We ran PET-MAD on the (001) face of Mo₅GeB₂ (I4/mcm) and found that its MLIP molecular adsorption energy of CO (MLIP-relaxed structures) is -2.66 eV.